compound	symmetry	method	result
LiTi2C	R3m, rhombohedral	HSE	volume of the conventional unit cell (hexagonal axes) 180.7 Å³; number of atoms in the cell 12
SrHfIr2Al	I-4m2, tetragonal	PBEsol+SOC	cell volume V (Z = 2) 203.4 Å³; volume per atom 20.34 Å³
MgCu2ZnO4	Pmmm, orthorhombic	r²SCAN	cell volume V (8 atoms) 74.82 Å³
CuTiO3	Cc, monoclinic	r²SCAN+U	conventional cell volume (Z = 4) 205.8 Å³